Task: estimate the hybrid DFT (HSE06) result for HgTiO3 (R-3c).
Answer: calculated smallest direct gap 2.79 eV and calculated E_gap with SO coupling 2.73 eV

Q: What does hybrid DFT (HSE06) give for AlTiBO5 (P21)?
A: The calculated smallest direct gap is 4.59 eV.